Calculated properties

Compound; Space group; Case; Method; Remark; Result
tetragonal TaTe4; P4/mcc; -; PET-OMat-S (machine-learned potential); -; lowest optical phonon at the zone centre (negative if imaginary) 64.09 cm⁻¹
trigonal LaNb7O19; P321; -; DFT-r2SCAN; -; "mean Bader charge (La) 2.25 e; mean Bader charge (Nb) 2.92 e; mean Bader charge (O) -1.19 e"
tetragonal La6MgIn; P4/mmm; -; DFT-r2SCAN; -; "density 5.71 g/cm³; energy above competing phases 29 meV/atom; cohesive energy 3.67 eV/atom; states at Fermi level 0.85 per eV per atom"
monoclinic In3AsP2; Cc; n-type carriers; r2SCAN with spin–orbit coupling; -; highest power factor over relaxation time (with a coefficient of at least 100 microvolt per K, 900 K) 4.6 ×10¹⁰ W/(m K² s)
orthorhombic Mg3Nb2O8; Cmce; W_Nb center; r2SCAN with HSE06 band edges; -; "unpaired electrons (charge +1) 0.00; unpaired electrons (charge 0) 1; unpaired electrons (charge -1) 0.00; unpaired electrons (charge -2) 1; unpaired electrons (charge -3) 0.00"
rhombohedral InGa4P3Sb2; R3m; at the lattice parameters of InGa4As3Sb2; DFT-HSE06; -; calculated band gap 0.00 eV
hexagonal NiGe; P63/mmc; -; DFT-r2SCAN; -; "states at the Fermi level per eV per atom of its element (Ni 3d) 0.46; states at the Fermi level per eV per atom of its element (Ge 4s) 0.048; states at the Fermi level per eV per atom of its element (Ge 4p) 0.34"
monoclinic Li3SnSiO4(BO3); P21/m; -; DFT-r2SCAN; -; volume 10.7 Å³ per atom
monoclinic CaAg2TiF8; P2/m; -; DFT-r2SCAN; -; "energy above hull 81 meV/atom; cohesive energy 4.56 eV/atom; density 4.17 g/cm³"
C8H8Br4; P21/c; -; r2SCAN+rVV10; -; formation energy 0.01 eV per atom
Ag3SbSe4; I-42m; electrons; r2SCAN with spin–orbit coupling; The undoped crystal's own electrons and holes change the coefficient by 10 μV/K or more up to 10¹⁸ per cm³ at 300 K, up to 10¹⁹ at 600 K and up to 10²⁰ at 900 K, and the second set's often at heavier doping and lower temperature too. Those values hang on the gap, and on giving electrons and holes the same relaxation time. r2SCAN can close a real gap. HSE06 gives these bands a gap of 0.45 eV; highest power factor over relaxation time (with a coefficient of at least 100 microvolt per K, 600 K) 12 ×10¹⁰ W/(m K² s)
triclinic ZnCoO(PO4); P-1; -; r2SCAN+U; -; "elastic constant (C44) 66.7 GPa; elastic constant (C55) 66.2 GPa; elastic constant (C66) 53.8 GPa; elastic constant (C14) 11.6 GPa; elastic constant (C15) -12.1 GPa; elastic constant (C16) -23.0 GPa"